Calculated properties

BaSb2As [C2/m]
functional: r²SCAN+rVV10
Im ε_inter at ħω = 0.5 eV: 4.8
Im ε_inter at ħω = 0.75 eV: 5.1
Im ε_inter at ħω = 1 eV: 4.7
Im ε_inter at ħω = 1.25 eV: 7.0
Im ε_inter at ħω = 1.5 eV: 12
Im ε_inter at ħω = 2 eV: 13

Sn2InAg9 [P-6m2], +3% (0001) biaxial strain
functional: rev-vdW-DF2
average DOS within approximately ±0.4 eV of the Fermi level: 0.316 states/eV per atom

TaSrSbO6 [P-31c], valence-band holes
functional: r²SCAN + spin-orbit coupling
remark: The holes are so heavy that they may hop rather than move in bands, which the calculation assumes
maximum PF/τ at 300 K: 11 ×10¹⁰ W/(m K² s)
maximum PF/τ at 600 K: 14 ×10¹⁰ W/(m K² s)
maximum PF/τ at 900 K: 14 ×10¹⁰ W/(m K² s)

BaTa2O6 [Pbam], (100) surface, ending in O over O and O, from the bulk band edges
functional: HSE06 hybrid DFT
E_vac − E_VBM: 7.12 eV